DFT results

Q: What does r2SCAN give for InSn4Bi [C2/m]?
A: The ħω_p (intraband, unscreened) is 5.83 eV, the smallest eigenvalue of the unscreened plasma frequency tensor is 5.62 eV, the lowest plasmon energy ħω_pl is 13.13 eV, the LSPR quality factor −ε′/ε″ (λ = 633 nm) is 1.4, the solar absorptance αs (opaque) is 16 % and the daylight transmission at 10 nm thickness is 13 %.

Q: What does r2SCAN give for CoMnTi₄ [Cmmm, orthorhombic]?
A: The cell volume per atom is 14 Å3/atom.

Task: estimate the r2SCAN+U result for GaNi₂Na₃O₆ [C2/m, monoclinic].
Answer: E_form -1.6 eV per atom

Q: What does r2SCAN+rVV10 with HSE06 band edges give for hexagonal WC(101̄0) on monoclinic ZrO₂(110) (remark: this method failed a lab check: a barrier's change between two metals on one substrate)?
A: The n-type Schottky barrier is 2.10 eV and the p-type Schottky barrier is 3.10 eV.